{"compound": "Lu2BaS4", "space_group": "Pnma, #62", "system": "at 600 K", "method": "r2SCAN", "κL [W/m-K]": 1.9, "kL (no isotope scattering) [W/m-K]": 1.9, "polycrystalline lattice thermal conductivity (100 nm grain size) [W/m-K]": 1.4, "thermal diffusivity α (lattice only) [mm²/s]": 1.1, "isochoric volumetric heat capacity [MJ/(m³ K)]": 1.65, "anharmonic phonon line width in % of frequency (heat-capacity-weighted average)": 3.6}
{"compound": "Ir5La8Ba", "space_group": "C2/m, #12", "method": "r2SCAN", "N(EF) with SOC [per eV per atom]": 0.73}